[PET-OMAD-S (machine-learned potential)] MgPbS2 in P4/mmm (remark: doubtful: the cell and its end members may not have kept one structure): energy of mixing from PbS and MgS in the Fm-3m structure = 159.1 meV/atom
[PW91] Mg3PbS4 in Pm-3m (remark: doubtful: it includes the strain energy of another functional's geometry): energy of mixing from PbS and MgS in the Fm-3m structure = 160.0 meV/atom